Simulation summary

## Nb3Si(PO4)6 in R3
HSE06 results
sizes of the largest moments within atomic spheres (Nb): 0.48 μB

## rhodium(IV) oxide (RhO<sub>2</sub>) in #136
HSE06 results
sizes of the largest moments within atomic spheres (Rh): 0.46 μB
sizes of the largest moments within atomic spheres (O): 0.21 μB